Task: estimate the GGA-PBE result for calcium cobalt phosphide (CaCo2P2) [I4/mmm].
Answer: magnetic moment per formula unit 1.17 μB

Task: estimate the OFR2 result for MnCo2S4 [P-1] (remark: not the ground state).
Answer: magnetic moment per formula unit 0.00 μB

Q: What does r²SCAN give for ZnTa2O6 [Pbcn]?
A: The magnetic moment per formula unit is 0.00 μB.

Task: estimate the r²SCAN result for ThZr5C3N3 [P21/m].
Answer: magnetic moment per formula unit 0.00 μB